DFT results

* VNiB3 [Cmcm]: r²SCAN elastic tensor component C44 166 GPa, elastic tensor component C55 193 GPa, elastic tensor component C66 162 GPa
* Co₂GaGd₆ [Immm, orthorhombic]: r²SCAN elastic tensor component C44 24.3 GPa, elastic tensor component C55 21.1 GPa, elastic tensor component C66 32.8 GPa
* Ca3Pd4P4 [Pmmm]: r²SCAN elastic tensor component C11 132 GPa, elastic tensor component C12 64.7 GPa, elastic tensor component C13 60.7 GPa, elastic tensor component C22 185 GPa, elastic tensor component C23 94.7 GPa, elastic tensor component C33 208 GPa
* AuPd₆Sb [P6̄m2, hexagonal]: r²SCAN elastic tensor component C11 226 GPa, elastic tensor component C12 160 GPa, elastic tensor component C13 126 GPa, elastic tensor component C33 258 GPa, elastic tensor component C44 27.1 GPa
* Sr2CoPdO6 [P-1]: r2SCAN+U elastic tensor component C24 14.1 GPa, elastic tensor component C25 1.7 GPa, elastic tensor component C26 0.6 GPa, elastic tensor component C34 12.9 GPa, elastic tensor component C35 -1.8 GPa, elastic tensor component C36 -5.0 GPa
* SrZnOS (strontium zinc oxysulfide) [P6₃mc, hexagonal]: r²SCAN elastic tensor component C11 121 GPa, elastic tensor component C12 54.0 GPa, elastic tensor component C13 47.3 GPa, elastic tensor component C33 96.6 GPa, elastic tensor component C44 35.6 GPa
* AlNi₂ScY [Imm2, orthorhombic]: r²SCAN elastic tensor component C11 169 GPa, elastic tensor component C12 76.1 GPa, elastic tensor component C13 87.4 GPa, elastic tensor component C22 184 GPa, elastic tensor component C23 61.8 GPa, elastic tensor component C33 148 GPa
* Ni(C₂H₈N₂)(C₂O₄) [C2/m, monoclinic]: r2SCAN+rVV10 elastic tensor component C44 -1.8 GPa, elastic tensor component C55 26.1 GPa, elastic tensor component C66 -1.1 GPa, elastic tensor component C15 -9.2 GPa, elastic tensor component C25 -7.9 GPa, elastic tensor component C35 -34.6 GPa
* SbSeTe [C2/m, monoclinic]: r2SCAN+rVV10 elastic tensor component C46 7.4 GPa
* CsTiP2O7 [P21/c]: r2SCAN+U elastic tensor component C44 27.2 GPa, elastic tensor component C55 36.6 GPa, elastic tensor component C66 59.7 GPa, elastic tensor component C15 0.8 GPa, elastic tensor component C25 6.0 GPa, elastic tensor component C35 1.9 GPa
* AuGa₂Sc₅ [I4/mcm, tetragonal]: r²SCAN elastic tensor component C11 142 GPa, elastic tensor component C12 65.4 GPa, elastic tensor component C13 58.0 GPa, elastic tensor component C33 111 GPa, elastic tensor component C44 32.4 GPa, elastic tensor component C66 57.6 GPa
* Mg₃Zr₅ [Pmm2, orthorhombic]: r²SCAN elastic tensor component C11 120 GPa, elastic tensor component C12 20.8 GPa, elastic tensor component C13 63.4 GPa, elastic tensor component C22 128 GPa, elastic tensor component C23 60.5 GPa, elastic tensor component C33 75.8 GPa
* CuF₆Pt [P1̄, triclinic]: r²SCAN elastic tensor component C45 -18.9 GPa, elastic tensor component C46 -14.6 GPa, elastic tensor component C56 18.5 GPa
* Nd2B5 [C2/c]: r²SCAN elastic tensor component C44 106 GPa, elastic tensor component C55 98.0 GPa, elastic tensor component C66 40.5 GPa, elastic tensor component C15 56.5 GPa, elastic tensor component C25 -12.3 GPa, elastic tensor component C35 -25.9 GPa
* Cu₂OSe [Cmcm, orthorhombic]: r²SCAN elastic tensor component C11 174 GPa, elastic tensor component C12 97.5 GPa, elastic tensor component C13 67.9 GPa, elastic tensor component C22 165 GPa, elastic tensor component C23 70.3 GPa, elastic tensor component C33 106 GPa
* CaAgAl [Pnma]: r²SCAN elastic tensor component C44 49.8 GPa, elastic tensor component C55 21.1 GPa, elastic tensor component C66 26.3 GPa
* BaN₄SrTi₂ [P4mm, tetragonal]: r²SCAN elastic tensor component C11 196 GPa, elastic tensor component C12 148 GPa, elastic tensor component C13 70.0 GPa, elastic tensor component C33 145 GPa, elastic tensor component C44 44.9 GPa, elastic tensor component C66 131 GPa
* AlCaZn₂ [Cmcm, orthorhombic]: r²SCAN elastic tensor component C44 40.9 GPa, elastic tensor component C55 52.8 GPa, elastic tensor component C66 35.4 GPa
* Bi2Se3 [C2/m]: r2SCAN+rVV10 elastic tensor component C11 38.5 GPa, elastic tensor component C12 9.5 GPa, elastic tensor component C13 15.5 GPa, elastic tensor component C22 80.3 GPa, elastic tensor component C23 20.3 GPa, elastic tensor component C33 35.2 GPa
* Ni₅Si₄Sr₂ [C2/m, monoclinic]: r²SCAN elastic tensor component C11 157 GPa, elastic tensor component C12 -3.4 GPa, elastic tensor component C13 49.9 GPa, elastic tensor component C22 169 GPa, elastic tensor component C23 62.9 GPa, elastic tensor component C33 126 GPa
* Bi₂SbSc₄Se [P2/m, monoclinic]: r2SCAN+rVV10 elastic tensor component C46 17.9 GPa
* Ba₂In₄Pd₅ [Fmmm, orthorhombic]: r²SCAN elastic tensor component C11 98.7 GPa, elastic tensor component C12 46.6 GPa, elastic tensor component C13 73.4 GPa, elastic tensor component C22 83.3 GPa, elastic tensor component C23 52.1 GPa, elastic tensor component C33 136 GPa
* Au₄La₃Si₄ [Immm, orthorhombic]: r²SCAN elastic tensor component C44 56.2 GPa, elastic tensor component C55 68.2 GPa, elastic tensor component C66 48.4 GPa
* Li₂Ti₆O₁₃ (lithium hexatitanate) [C2/m, monoclinic]: r²SCAN elastic tensor component C11 206 GPa, elastic tensor component C12 82.9 GPa, elastic tensor component C13 93.1 GPa, elastic tensor component C22 245 GPa, elastic tensor component C23 98.0 GPa, elastic tensor component C33 299 GPa
* AuCaF₆ [P1̄, triclinic]: r²SCAN elastic tensor component C44 58.2 GPa, elastic tensor component C55 27.3 GPa, elastic tensor component C66 10.6 GPa, elastic tensor component C14 -12.1 GPa, elastic tensor component C15 2.0 GPa, elastic tensor component C16 -4.1 GPa
* La₂NP [P2/c, monoclinic]: r²SCAN elastic tensor component C46 1.7 GPa
* AuF₆Pd [P1̄, triclinic]: r²SCAN elastic tensor component C24 9.5 GPa, elastic tensor component C25 -7.6 GPa, elastic tensor component C26 -6.9 GPa, elastic tensor component C34 12.1 GPa, elastic tensor component C35 -0.8 GPa, elastic tensor component C36 -6.9 GPa
* rock-salt neodymium phosphide: r²SCAN elastic tensor component C11 194 GPa, elastic tensor component C12 26.8 GPa, elastic tensor component C44 43.2 GPa
* Ag₂CsRb₃Sb₂ [Pm, monoclinic]: r2SCAN+rVV10 elastic tensor component C44 14.3 GPa, elastic tensor component C55 11.0 GPa, elastic tensor component C66 7.3 GPa, elastic tensor component C15 -3.9 GPa, elastic tensor component C25 5.0 GPa, elastic tensor component C35 1.2 GPa
* AlCu₂InS₃Se [P1, triclinic]: r²SCAN elastic tensor component C45 0.5 GPa, elastic tensor component C46 0.7 GPa, elastic tensor component C56 0.2 GPa
* AsLa₅Sn₃ [P6₃/mcm, hexagonal]: r²SCAN elastic tensor component C11 115 GPa, elastic tensor component C12 34.7 GPa, elastic tensor component C13 32.3 GPa, elastic tensor component C33 63.7 GPa, elastic tensor component C44 22.7 GPa
* Cu₃Ge₄Sr₂Zn [P4̄m2, tetragonal]: r²SCAN elastic tensor component C11 128 GPa, elastic tensor component C12 39.2 GPa, elastic tensor component C13 58.7 GPa, elastic tensor component C33 125 GPa, elastic tensor component C44 46.4 GPa, elastic tensor component C66 38.7 GPa